PET-OMAD-S (machine-learned potential) predicts that MgAg₅Zn₂ (I4/mmm, no. 139) has an elastic tensor component C11 of 97.43 GPa, an elastic tensor component C12 of 97.55 GPa, an elastic tensor component C13 of 95.07 GPa, an elastic tensor component C33 of 100.5 GPa and an elastic tensor component C44 of 58.05 GPa. DFT-PBEsol gives Ru₂CO (R3m, no. 160) (remark: doubtful: the cell is unstable against strain in DFT) an elastic tensor component C11 of 335.6 GPa, an elastic tensor component C12 of 279.4 GPa, an elastic tensor component C13 of 179.8 GPa, an elastic tensor component C33 of 237.4 GPa and an elastic tensor component C44 of -72.85 GPa. SevenNet-0 (machine-learned potential) predicts that NdSBr (P4/nmm) has an elastic tensor component C11 of 76.80 GPa, an elastic tensor component C12 of 45.22 GPa, an elastic tensor component C13 of 47.45 GPa, an elastic tensor component C33 of 155.7 GPa and an elastic tensor component C44 of -29.40 GPa.